Simulation summary

With r2SCAN+rVV10 and r2SCAN, we obtain for Cd5Te4S in R3m a centre wavenumber of the strongest Raman band of 166 cm⁻¹, an integrated intensity of the strongest Raman line as a percentage of the total of 29, a Raman efficiency of the strongest peak of 830 ×10⁻⁹ per cm per sr, a spectrally integrated Raman efficiency (all bands) of 2800 ×10⁻⁹ per cm per sr and a mean ε_∞ of 7.29. Calculations on lucabindiite (KAs4O6Cl) with r2SCAN+rVV10 and r2SCAN yield a centre wavenumber of the strongest Raman band of 692 cm⁻¹, an integrated intensity of the strongest Raman line as a percentage of the total of 63, a Raman efficiency of the strongest peak of 370 ×10⁻⁹ per cm per sr, a spectrally integrated Raman efficiency (all bands) of 590 ×10⁻⁹ per cm per sr and a mean ε_∞ of 3.53. Calculations on La(CN2)F in Cmcm with r²SCAN yield a centre wavenumber of the strongest Raman band of 306 cm⁻¹, an integrated intensity of the strongest Raman line as a percentage of the total of 22, a Raman efficiency of the strongest peak of 240 ×10⁻⁹ per cm per sr, a spectrally integrated Raman efficiency (all bands) of 1100 ×10⁻⁹ per cm per sr and a mean ε_∞ of 4.04. Calculations on CdAl4As4S in R3m with r²SCAN yield a centre wavenumber of the strongest Raman band of 357 cm⁻¹, an integrated intensity of the strongest Raman line as a percentage of the total of 30, a Raman efficiency of the strongest peak of 260 ×10⁻⁹ per cm per sr, a spectrally integrated Raman efficiency (all bands) of 860 ×10⁻⁹ per cm per sr and a mean ε_∞ of 7.67. Calculations on SrZnB2O5 in C2 with r²SCAN yield a centre wavenumber of the strongest Raman band of 407 cm⁻¹, an integrated intensity of the strongest Raman line as a percentage of the total of 23, a Raman efficiency of the strongest peak of 18 ×10⁻⁹ per cm per sr, a spectrally integrated Raman efficiency (all bands) of 80 ×10⁻⁹ per cm per sr and a mean ε_∞ of 2.88. Experiment gives ZnTe (F-43m) an electronic permittivity of 7.28 (sphalerite). Calculations on sphalerite ZnTe with r2SCAN+rVV10 and r2SCAN yield a centre wavenumber of the strongest Raman band of 181 cm⁻¹, an integrated intensity of the strongest Raman line as a percentage of the total of 100 and a mean ε_∞ of 7.82. Calculations on Hf(CN2)2 in Pbcn with r²SCAN yield a centre wavenumber of the strongest Raman band of 2120 cm⁻¹, an integrated intensity of the strongest Raman line as a percentage of the total of 20, a Raman efficiency of the strongest peak of 580 ×10⁻⁹ per cm per sr, a spectrally integrated Raman efficiency (all bands) of 2900 ×10⁻⁹ per cm per sr and a mean ε_∞ of 4.11. Calculations on Zn2HfO4 in C2/m with r²SCAN yield a centre wavenumber of the strongest Raman band of 84 cm⁻¹, an integrated intensity of the strongest Raman line as a percentage of the total of 39, a Raman efficiency of the strongest peak of 68 ×10⁻⁹ per cm per sr, a spectrally integrated Raman efficiency (all bands) of 170 ×10⁻⁹ per cm per sr and a mean ε_∞ of 3.90. With r2SCAN+rVV10 and r2SCAN, we obtain for Na4CdP2 in R-3m a centre wavenumber of the strongest Raman band of 334 cm⁻¹, an integrated intensity of the strongest Raman line as a percentage of the total of 73, a Raman efficiency of the strongest peak of 1900 ×10⁻⁹ per cm per sr, a spectrally integrated Raman efficiency (all bands) of 2600 ×10⁻⁹ per cm per sr and a mean ε_∞ of 5.33. With r2SCAN+rVV10 and r2SCAN, we obtain for CuAl5Te8 in C2 a centre wavenumber of the strongest Raman band of 105 cm⁻¹, an integrated intensity of the strongest Raman line as a percentage of the total of 35, a Raman efficiency of the strongest peak of 3500 ×10⁻⁹ per cm per sr, a spectrally integrated Raman efficiency (all bands) of 9900 ×10⁻⁹ per cm per sr and a mean ε_∞ of 7.73. With r²SCAN, we obtain for Zn7P10 in Fdd2 a centre wavenumber of the strongest Raman band of 428 cm⁻¹, an integrated intensity of the strongest Raman line as a percentage of the total of 27, a Raman efficiency of the strongest peak of 3500 ×10⁻⁹ per cm per sr, a spectrally integrated Raman efficiency (all bands) of 13000 ×10⁻⁹ per cm per sr and a mean ε_∞ of 12.03. When CaCO3 (calcite, R-3c) is measured, the electronic permittivity is 2.182 (along c, extrapolated from visible refractive index, refractive index dispersion). Calculations on CaCO3-IIIb in P-1 with r²SCAN yield a centre wavenumber of the strongest Raman band of 1106 cm⁻¹, an integrated intensity of the strongest Raman line as a percentage of the total of 22, a Raman efficiency of the strongest peak of 33 ×10⁻⁹ per cm per sr, a spectrally integrated Raman efficiency (all bands) of 150 ×10⁻⁹ per cm per sr and a mean ε_∞ of 2.73. With r²SCAN, we obtain for MgCdGe2P4 in I-4 a centre wavenumber of the strongest Raman band of 314 cm⁻¹, an integrated intensity of the strongest Raman line as a percentage of the total of 27, a Raman efficiency of the strongest peak of 1100 ×10⁻⁹ per cm per sr, a spectrally integrated Raman efficiency (all bands) of 3900 ×10⁻⁹ per cm per sr and a mean ε_∞ of 9.50. Calculations on CsGeI3 in R3m with r2SCAN+rVV10 and r2SCAN yield a centre wavenumber of the strongest Raman band of 111 cm⁻¹, an integrated intensity of the strongest Raman line as a percentage of the total of 76, a Raman efficiency of the strongest peak of 140000 ×10⁻⁹ per cm per sr, a spectrally integrated Raman efficiency (all bands) of 190000 ×10⁻⁹ per cm per sr and a mean ε_∞ of 6.81. Calculations on AgCuGa2O4 in P-6m2 with r²SCAN yield a centre wavenumber of the strongest Raman band of 666 cm⁻¹, an integrated intensity of the strongest Raman line as a percentage of the total of 82, a Raman efficiency of the strongest peak of 550 ×10⁻⁹ per cm per sr, a spectrally integrated Raman efficiency (all bands) of 670 ×10⁻⁹ per cm per sr and a mean ε_∞ of 5.55. Calculations on Y2MgS4 in Cmc21 with r²SCAN yield a centre wavenumber of the strongest Raman band of 284 cm⁻¹, an integrated intensity of the strongest Raman line as a percentage of the total of 14, a Raman efficiency of the strongest peak of 89 ×10⁻⁹ per cm per sr, a spectrally integrated Raman efficiency (all bands) of 660 ×10⁻⁹ per cm per sr and a mean ε_∞ of 5.94.